Calculated properties

Compound  Space group  Functional  Remark  net magnetisation per formula unit [μB]
1T-Sc₂CCl₂  P3̄m1  DFT (r2SCAN)  -  0.00
Hg₅Bi₂Si₄F₃₆  P3̄  DFT (r2SCAN)  -  0.00
sodium lanthanum copper fluoride (NaLaCu₂F₈)  I422  r2SCAN+U  -  0.00
La-Ni-Sn compound La₅NiSn₂  Fmmm  DFT (r2SCAN)  the magnetic order is undecided  0.91
scandium osmium germanide (ScOsGe)  P6̄2m  DFT (r2SCAN)  -  0.00
Co2Ni2Cu3  Imm2  DFT (r2SCAN)  another spin order may be lower  4.82
Nb-Ni-Fe compound NbNi₂Fe  P4/mmm  rVV10  -  2.06
Co-Cu compound CoCu  P3̄m1  DFT-PBE  other calculations of this phase find no net moment  1.60
cerium rhodium platinum silicide (CeRhPt₄Si)  P4/mmm  DFT-PBEsol  -  0.00
Nd2Pt2Pb  P4/mbm  DFT-PBE  4f moments left out  0.00
cadmium copper oxide (CdCu₂O₃)  P3m1  DFT-PBEsol  doubtful  0.41
strontium zirconium oxide (Sr₃Zr₂O₆)  Cmc2₁  DFT (r2SCAN)  -  0.00
manganese iron arsenide (MnFeAs)  P6̄2m  DFT (r2SCAN)  other calculations of this phase find no net moment  4.81
GeSiO₃  R3̄  HSE06+D3  -  0.00
hafnium titanium carbide (Hf₂Ti₃C₄)  C2/m  DFT (r2SCAN)  -  0.00
Ag3Rh3Co6Al4  Cm  DFT (LDA)  another spin order may be lower  8.89
Cs-Rb-Au-Cd compound CsRbAu₂Cd  Imm2  DFT-PBE  -  0.00
manganese tantalum telluride (MnTa₂Te₄)  C2/m  DFT (r2SCAN)  -  0.00
Y3BiSe  Pnma  r2SCAN+rVV10  -  0.00
manganese nickel beryllium silicide (Mn₄Ni₃Be₃Si₂)  P6̄m2  DFT (r2SCAN)  -  0.00
Rb3K2PuO6  C2/m  DFT (r2SCAN)  -  1.00
barium yttrium iron oxide (BaYFe₃O₇)  Cmm2  DFT (r2SCAN)  another spin order may be lower  5.00
LuSe₂S  Cmcm  r2SCAN+rVV10  -  0.00
CuRu3  Pm-3m  DFT (r2SCAN)  another spin order may be lower  2.95
GaSi6P  R3m  DFT (r2SCAN)  -  0.00
calcium gallium silicide (CaGaSi)  P6₃/mmc  DFT (r2SCAN)  -  0.00
W₂MnLa₂Ra₂O₁₂  R3̄m  r2SCAN+U  -  0.00
Y2Mo2O7  Fd-3m  hybrid DFT (HSE06)  -  4.00
V-Ag-Au compound VAg₂Au₈  P1̄  DFT (r2SCAN)  -  0.00
ilmenite-type sodium bismuthate(V)  -  DFT (r2SCAN)  -  0.00
iron aluminum gallium boride (Fe₄AlGaB₄)  C2/m  hybrid DFT (HSE06)  another spin order may be lower  6.58
Cs2VF5  P4/mmm  r2SCANh  -  0.00